DFT results

formula & space group & case & functional & reflectivity at 589 nm [%] & real part of the complex refractive index at 589 nm & k (589 nm) & real part of the complex refractive index at 193 nm & k (193 nm) \\
\hline
tetragonal ordered NiZn$_{0.5}$Hg$_{0.5}$Ga & No. 115 & superlattice period 2 + 2 & DFT (r2SCAN) & 40.22 & 2.269 & 2.120 & 1.003 & 2.041 \\